hybrid DFT (HSE06) predicts that Lu3ScS3O4 [Amm2] has a unit cell volume (Z = 2) of 341.6 Å³.
DFT (r2SCAN) predicts that tetragonal Ga1 S4 V2 [I4_1/amd, tetragonal] has a unit cell volume (28 atoms) of 511.0 Å³.
MACE-MPA-0 (machine-learned potential) gives perovskite TiFeO3 a unit cell volume of 209.3 Å³ and a number of formula units Z of 4.
DFT (PBEsol) predicts that orthorhombic Hg2 Mg1 Te4 Zn1 [Fmm2, orthorhombic] has a unit cell volume of 1040 Å³ and a number of formula units Z of 4.
DFT (r2SCAN) gives rhombohedral Ba3 Pd8 [R3m, rhombohedral] a unit cell volume (hexagonal axes, Z = 3) of 717.8 Å³ and a volume per atom of 21.75 Å³.
WC predicts that rhombohedral Ge1 Hg1 O3 [R-3c, rhombohedral] has a unit cell volume (hexagonal axes, 30 atoms) of 326.4 Å³.
DFT (PBEsol) predicts that rhombohedral Si1 Ti5 [R32, rhombohedral] has a unit cell volume (hexagonal axes, Z = 3) of 283.4 Å³.
DFT (r2SCAN) predicts that tetragonal Mg1 Sc4 Si2 [P4/nmm, tetragonal] has a unit cell volume (Z = 2) of 291.1 Å³ and a volume per atom of 20.79 Å³.